Computed values

With r²SCAN, we obtain for PtCa2 [#62] a K0 of 49 GPa. Calculations on BiRa4P3H4 [#160] with PBEsol yield a lowest optical phonon frequency at Γ (imaginary shown as negative) of 29.48 cm^-1. Calculations on C24H34Cl4N2O4Ti [P-1] with r2SCAN+rVV10 yield a N-site Vzz of -2.94 ×10²¹ V/m², an asymmetry parameter η of the N EFG tensor of 0.66, an absolute value of eQV_zz/h at the nitrogen nucleus of 1.45 MHz, a highest ν_NQR(N) of 1.33 MHz, a Ti-site Vzz of -7.20 ×10²¹ V/m² and an asymmetry parameter η of the Ti EFG tensor of 0.22. Calculations on ThRh2 [P63/mmc] with r²SCAN yield a resistivity at room temperature with current parallel to a of 43 μΩ-cm and a resistivity parallel to c at room temperature of 74 μΩ-cm. Calculations on LaPd2Al3 [P6/mmm] with r²SCAN yield a root mean square electron velocity on the Fermi surface of 0.71 ×10⁶ m/s, an Allen–Dynes logarithmically averaged phonon energy of 16 meV, an α²F(ω)/ω-weighted RMS phonon energy of 20 meV, a λ⟨(ħω)²⟩ of 170 meV², a phonon energy ħω where cumulative λ(ω) reaches λ/2 of 14 meV and an energy of the highest-frequency phonon mode of 50 meV. Calculations on Ca4N2S [#63] (300 K) with r²SCAN yield a cutoff frequency for 50% of the phonon heat transport in 100 nm grains of 103 cm^-1 and a cutoff frequency for 90% of the phonon heat transport in 100 nm grains of 249 cm^-1. With r²SCAN, we obtain for AlIrTi2 [#216] a Ti–Al nearest-neighbor distance of 2.69 angstrom, a Ti–Ir nearest-neighbor distance of 2.69 angstrom and a minimum Ti–Ti interatomic distance of 2.69 angstrom. Calculations on Co3Ta4 [#191] with EAM (force field) (remark: without LO-TO splitting) yield a highest optical phonon frequency at Γ of 345 cm^-1.